{"compound": "Au₂CsP", "space_group": "Cmcm, orthorhombic", "method": "HSE06", "cell volume V [Å³]": 518.4, "number of atoms in the cell": 16}
{"compound": "Sn₂Nb₃Ti₃", "space_group": "R32, rhombohedral", "method": "r²SCAN", "conventional cell volume (hexagonal axes, Z = 3) [Å³]": 439.0}
{"compound": "MoCs₂Se₄", "space_group": "Pnma, orthorhombic", "method": "r²SCAN+rVV10", "cell volume V [Å³]": 1004, "number of formula units Z": 4}
{"compound": "cesium lithium tungstate", "space_group": "P6₃, hexagonal", "method": "r²SCAN", "unit cell volume [Å³]": 561.7, "number of atoms in the cell": 28}
{"compound": "Y3Ni4Zn2", "space_group": "C2/m", "method": "HSE06", "cell volume V (18 atoms) [Å³]": 310.7, "volume per atom [Å³]": 17.26}
{"compound": "Mg₂Sr₂P₃", "space_group": "C2/m, monoclinic", "method": "r²SCAN", "unit cell volume (Z = 4) [Å³]": 674.0}
{"compound": "BiGa₂Ag₃Se₆", "space_group": "C2/m, monoclinic", "method": "PET-OMAD-S (machine-learned potential)", "cell volume (24 atoms) [Å³]": 503.9}
{"compound": "OsGd₂", "space_group": "P2₁/m, monoclinic", "method": "r²SCAN+rVV10", "cell volume V (Z = 4) [Å³]": 287.4}
{"compound": "Sr2HfTiO6", "space_group": "I4/m", "method": "SevenNet-l3i5 (machine-learned potential)", "cell volume V [Å³]": 261.6, "number of formula units Z": 2}
{"compound": "magnesite (magnesium carbonate)", "method": "r²SCAN", "volume of the unit cell (hexagonal axes, 30 atoms) [Å³]": 279.1}
{"compound": "Ni₄PtPdB₂", "space_group": "Amm2, orthorhombic", "method": "PET-OMat-S (machine-learned potential)", "unit cell volume (16 atoms) [Å³]": 169.6}
{"compound": "LaMnO3", "space_group": "C2/c", "method": "r²SCAN+U", "volume of the unit cell [Å³]": 241.8, "number of formula units Z": 4, "volume per atom [Å³]": 12.09}
{"compound": "Cd2Ni(BF4)2F6", "space_group": "P-3", "method": "r²SCAN+rVV10", "unit cell volume [Å³]": 225.7, "number of formula units Z": 1}
{"compound": "Al₂CoIr", "space_group": "P4/mmm, tetragonal", "method": "MACE-MPA-0 (machine-learned potential)", "conventional cell volume (Z = 4) [Å³]": 204.6, "volume per atom [Å³]": 12.79}
{"compound": "Cu3In2Sb", "space_group": "P4/mmm", "method": "PET-OMAD-S (machine-learned potential)", "remark": "doubtful: it relaxed to a cell whose proportions differ from the given one's by over 8%", "volume of the unit cell [Å³]": 104.0, "number of formula units Z": 1}
{"compound": "cubic elpasolite cesium sodium yttrium fluoride", "method": "PBEsol", "cell volume [Å³]": 728.1, "number of atoms in the cell": 40}
{"compound": "Sc₂Sr₂O₅", "space_group": "P4/mmm, tetragonal", "method": "MS2", "cell volume [Å³]": 131.3, "number of atoms in the cell": 9}
{"compound": "In₂Ag₂GeSe₆", "space_group": "Cc, monoclinic", "method": "r²SCAN+rVV10", "unit cell volume [Å³]": 1147, "number of formula units Z": 4, "volume per atom [Å³]": 26.06}
{"compound": "K2NiF4-type rubidium tetrafluoromanganate(II)", "method": "r²SCAN", "unit cell volume (14 atoms) [Å³]": 247.3}
{"compound": "TaAu5", "space_group": "P4/mmm", "method": "PBEsol", "cell volume (6 atoms) [Å³]": 102.0}
{"compound": "Mg2FeIr5B2", "space_group": "P4/mbm", "method": "r²SCAN", "volume of the unit cell [Å³]": 256.6, "number of atoms in the cell": 20}
{"compound": "HfGaN₂", "space_group": "Pm, monoclinic", "method": "r²SCAN", "unit cell volume [Å³]": 963.2, "number of formula units Z": 20, "volume per atom [Å³]": 12.04}
{"compound": "VAsCl", "space_group": "Amm2", "method": "PBE+D3(BJ)", "unit cell volume (12 atoms) [Å³]": 211.8}
{"compound": "AgCuHgGeSe4", "space_group": "I-4", "method": "PBEsol", "volume of the conventional unit cell [Å³]": 387.4, "number of atoms in the cell": 16}